hybrid DFT (HSE06) run on In4AlP3Sb2 (I-4m2, No. 119), (100) face, film 8.6 angstroms in thickness finished: E_surf = 0.6 J m-2
DFT (r2SCAN) run on UAl2 (Fd-3m, No. 227), (100) face, outermost layer a half layer of Al, subsurface U finished: E_surf = 1.6 J m-2